Simulation summary

V_O in La₂Zr₂O₇ (C2/m) (site 2c at 0 0 0.5, in the growth that favours it most) was studied in r²SCAN with HSE06 band edges, where its formation energy at the VBM for charge state +2 equals -6.11 eV, its formation energy at the VBM for charge state +1 equals -2.84 eV, its formation energy at the VBM for charge state 0 equals 1.22 eV, its formation energy at the VBM for charge state -1 equals 6.30 eV, its formation energy at the VBM for charge state -2 equals 11.66 eV and its formation energy at the VBM for charge state -3 equals 17.51 eV.
Within r²SCAN+rVV10 with HSE06 band edges, V_Cu in CuHg₂AlTe₄ (Pmn2₁) (in the growth that favours it most) is found to have a formation energy at the VBM for charge state 0 of 0.41 eV and a formation energy at the VBM for charge state -1 of 0.45 eV.
Within r²SCAN+rVV10 with HSE06 band edges, Hᵢ in NaInSnS₄ (I4̄) (in the growth that favours it most) is found to have a formation energy at the VBM for charge state +1 of -0.84 eV and a formation energy at the VBM for charge state -1 of 4.06 eV.
F_O in Li₂Ti₆O₁₃ (C2/m) (site 4i at 0.16 0 0.9, in the growth that favours it most) was studied in r²SCAN with HSE06 band edges (remark: further charges may be stable), where its formation energy at the VBM for charge state +1 equals -3.20 eV and its formation energy at the VBM for charge state 0 equals 0.67 eV.
Se_Te in CdZn₄Te₄Se (Imm2) (site 4d at 0 0.1 0.28, in the growth that favours it most) was studied in r²SCAN+rVV10 with HSE06 band edges, where its formation energy at the VBM for charge state 0 equals 0.13 eV.
V_Mg in Ag₂MgSiSe₃S (Cm) (in the growth that favours it most) was studied in r²SCAN with HSE06 band edges (remark: further charges may be stable), where its formation energy at the VBM for charge state +2 equals 1.65 eV, its formation energy at the VBM for charge state 0 equals 1.43 eV and its formation energy at the VBM for charge state -2 equals 2.34 eV.
Within r²SCAN+rVV10 with HSE06 band edges, Li_Mg in BaMg₂Sb₂ (P3̄m1) (in the growth that favours it most) is found to have a formation energy at the VBM for charge state 0 of 0.89 eV and a formation energy at the VBM for charge state -1 of 0.92 eV.
Within r²SCAN with HSE06 band edges, Zr_Sc in Sc₂(SeO₃)₃ (P6₃/m) (in the growth that favours it most) is found to have a formation energy at the VBM for charge state +1 of -2.12 eV, a formation energy at the VBM for charge state 0 of 1.98 eV and a formation energy at the VBM for charge state -1 of 5.80 eV.
Within r²SCAN with HSE06 band edges, V_Be in MgBeSn₂P₄ (I4̄) (in the growth that favours it most) is found to have a formation energy at the VBM for charge state -2 of 4.07 eV.
Interstitial O in In2Si2O7 (C2/m) (in the growth that favours it most) was studied in r²SCAN with HSE06 band edges, where its formation energy at the VBM for charge state +1 equals 1.70 eV, its formation energy at the VBM for charge state 0 equals 3.25 eV, its formation energy at the VBM for charge state -1 equals 6.22 eV and its formation energy at the VBM for charge state -2 equals 8.81 eV.
Within r²SCAN+rVV10 with HSE06 band edges, Hᵢ in Te₂SeO₇ (Pmn2₁) (in equilibrium with the phases into which the crystal would decompose) (remark: further charges may be stable) is found to have a formation energy at the VBM for charge state +1 of -0.88 eV and a formation energy at the VBM for charge state -1 of 3.02 eV.
Within r²SCAN with HSE06 band edges, F_O in LiTaO₂ (P6₃/mmc) (in the growth that favours it most) (remark: further charges may be stable) is found to have a formation energy at the VBM for charge state +1 of 1.32 eV, a formation energy at the VBM for charge state 0 of 2.71 eV and a formation energy at the VBM for charge state -1 of 4.16 eV.